Computed values

compound & space group & method & E$_{form}$ [eV/atom] \\
\hline
Mg$_{2}$GeSe$_{4}$ & Fd$\bar{3}$m, no. 227 & rSCAN & -0.9 \\